First-principles data

r2SCAN run on BrH₂I₃K₂ (P3m1) finished: effective mass of electrons = 0.54 mₑ
r2SCAN+U run on CrNiO₈P₂ (P1) finished: effective mass of electrons = 16.00 mₑ
r2SCAN+rVV10 run on Cl₈SnTl₆ (R3̄) finished: effective mass of electrons = 1.20 mₑ
r2SCAN+rVV10 run on Tl2PbTe2 (R-3m) finished: effective mass of electrons = 0.17 mₑ